First-principles data

Within r2SCAN with HSE06 band edges, the Si_Ta defect in orthorhombic tritantalum pentanitride (site 8f at 0 0.13 0.56) (remark: further charges may be stable) is found to have a transition level above valence band (+3/-1) of 0.98 eV and a transition level below conduction band (+3/-1) of 1.26 eV.

Within r2SCAN+rVV10, amorphous La60Ga40 oxide (remark: a learned potential made the glass) is found to have an electronic dielectric constant of 3.97 and a static dielectric constant of 20.8.

Within r²SCAN, Rb3ZnH5 (I4/mcm) is found to have an electron mass (in the ab plane) of 1.1 m_e and an electron mass (along c) of 0.51 m_e.

CrSn3(PO4)6 (R3) was studied in r²SCAN, where its shear modulus equals 37.7 GPa, its Young's modulus equals 93.7 GPa, its Poisson ratio equals 0.24, its density equals 3.58 g/cm³, its hydrostatic bulk modulus equals 60.6 GPa and its universal anisotropy index equals 0.50.

K3Yb(SO4)3 (Cc) was studied in HSE06, where its calculated least direct gap equals 4.37 eV.

Within r2SCAN with HSE06 band edges, the F_O defect in Bi₂TeO₆ (P2₁/c) (site 4e at 0.26 0.78 0.1, in equilibrium with the phases into which the crystal would decompose) is found to have a formation energy with Fermi level in mid gap of 0.88 eV.

ScTe (P63/mmc) was studied in PBEsol+SOC, where its electron phonon coupling lambda equals 0.29, its three lowest branches share of lambda equals 28 %, its superconducting temperature equals 0.00 K, its superconducting temperature anisotropic equals 0.00 K, its Sommerfeld coefficient with phonon enhancement equals 3.5 mJ/(K² mol of formula units) and its states of both spins at Fermi level equals 0.58 per eV per atom.

Within r²SCAN, Cr₃Si on a Si (110) substrate is found to have an interface energy of 1.76 J/m².

SrHgTi₂O₆ (C2/c) was studied in r²SCAN, where its formation energy equals -2.74 eV/atom.

Within r²SCAN, Ag₆BrF₇ (R3) is found to have a distance to the next valence band of 0.00 eV.

a (001)-oriented Nb₉MoO₂₅ surface (C2) (outermost layer half a layer of O, subsurface half a layer of O and Mo and, on the other side, outermost layer half a layer of O, subsurface Nb, O, half a layer of O and Nb) was studied in r2SCAN+U, where its mean surface energy equals 1.06 J/m² and its mean tensile surface stress averaged over directions equals 2.0 N/m.

Zr2V3Ru (P63/mmc) was studied in r²SCAN, where its states at the Fermi level equals 0.74 per eV per atom.

CdGaAlSiAs₄ (I4̄) was studied in r2SCANh, where its calculated least direct gap equals 1.89 eV, its calculated band gap with spin-orbit coupling equals 1.81 eV, its density equals 4.80 g/cm³ and its energy above competing phases equals 10 meV/atom.

Cu₁₀Mn₂Fe₃Sn₅S₂₀ (I222) was studied in r²SCAN, where its volume equals 19.9 Å³/atom.

Within PET-MAD-S 1.6 (machine-learned potential), BaTeH₆ (C2) is found to have a shear modulus (Hill average) of 10.59 GPa, a Young's modulus (Hill average) of 26.78 GPa, a Poisson's ratio (Hill average) of 0.264, a longitudinal speed of sound in a polycrystal of 2.869 km/s, a transverse speed of sound in a polycrystal of 1.624 km/s and an elastic Debye temperature of 223.1 K.

Within r2SCAN+rVV10, Ti₂N (111) with a Sb (0001) overlayer (remark: this method failed its lab check) is found to have a work of separation of 1.36 J/m², a work of adhesion (at most twice the metal's surface energy) of 0.60 J/m² and a contact angle of 0 degrees.

Within AM05, AlB₂P₂As (I4̄m2) (-1% biaxial strain in the (001) plane) is found to have a calculated band gap of 0.32 eV.

Zr₃Ni₃Sb₄ (I4̄3d) (at 300 K) was studied in r²SCAN, where its frequency below which heat is carried (50%) equals 57 cm-1 and its frequency below which heat is carried (90%) equals 127 cm-1.

cubic LaP (100) on top of cubic InSb (100) was studied in r2SCAN+rVV10 with HSE06 band edges, where its valence offset (film less substrate) equals -0.11 eV and its conduction offset (film less substrate) equals -0.12 eV.

Within MACE-MPA-0 (machine-learned potential), Ga₂Al₃PSb₄ (R3m) is found to have a lowest optical phonon at the zone centre (negative if imaginary) of 35.53 cm⁻¹.

Within r²SCAN, Fe₅Ga (C2/m) is found to have a mean energy of a set of vacancies of 1.55 eV.

Within r2SCAN+rVV10, the orthorhombic PtGe₂ (110)/rhombohedral CdCN₂ (011̄2) interface (remark: this method failed a lab check: work of separation) is found to have a work of separation of 0.48 J/m².

Within RPA+ on r2SCAN's orbitals, interstitial Cu (Cuᵢ) diffusion in fluorite-type calcium difluoride (q = +1) (remark: this method missed its lab check) is found to have a migration barrier (in all three dimensions) of 1.56 eV.

Im-3m W(110) on C2/m Ga2O3(100) was studied in r2SCAN+rVV10 (remark: this method failed a lab check: work of separation), where its work of separation equals 1.49 J/m².

rubidium tetrafluoroaluminate (I4/mcm) was studied in r²SCAN, where its electron density of states mass equals 0.51 m_e, its effective density of conduction states at 300 K equals 9.2e+18 per cm³, its distance to the next conduction band equals 2.03 eV, its hole mass equals 36 m_e, its hole density of states mass equals 21 m_e and its effective density of valence states at 300 K equals 2.5e+21 per cm³.

Li₄ZrS₄ (I4̄2m) was studied in PBEsol, where its hole mass (harmonic mean over directions) equals 1.522 m_e, its shear modulus (Hill average) equals 13.12 GPa, its Young's modulus (Hill average) equals 33.80 GPa, its elastic constant C11 equals 59.50 GPa and its elastic constant C12 equals 14.43 GPa.

Within r²SCAN, Ti5NiN (Cmc21) is found to have a density of 5.20 g/cm³, an energy above competing phases of 65 meV/atom, a cohesive energy of 5.39 eV/atom and a states at Fermi level of 0.94 per eV per atom.

Sr2IrN2 (I4/mmm) was studied in r²SCAN, where its nearest neighbours (Ir–N) equals 1.85 Å and its nearest neighbours (Sr–N) equals 2.61 Å.

Within TPSS, Co₅Cu (P2/m) is found to have a calculated band gap of 0.00 eV.

Within MACE-MPA-0 (machine-learned potential), Ti3InN (Pm-3m) (+1.5% uniaxial strain along [001]) is found to have a volume of 15.0 Å³/atom.

barium zinc tungstate (Fm3̄m) (temperature: 300) was studied in Boltzmann equation in PET-MAD, on a structure that the potential relaxed and DFT didn't, where its mean lattice thermal conductivity at 300 K by the Boltzmann equation in a learned potential equals 4.66 W/(m K), its lattice thermal conductivity in its best direction at 300 K by the Boltzmann equation in a learned potential equals 4.66 W/(m K), its lattice thermal conductivity in its worst direction at 300 K by the Boltzmann equation in a learned potential equals 4.66 W/(m K), its ratio of the best direction's lattice thermal conductivity to the worst's at 300 K by the Boltzmann equation in a learned potential equals 1.00, its mean lattice thermal conductivity with one isotope of each element at 300 K by the Boltzmann equation in a learned potential equals 4.70 W/(m K) and its mean width of the phonons, as a share of their frequency, at 300 K by the Boltzmann equation in a learned potential equals 2.28 %.

Within SevenNet-0 (machine-learned potential), KLaPbF₆ (P3) (remark: without LO-TO splitting) is found to have a highest zone-center phonon of 366 cm-1.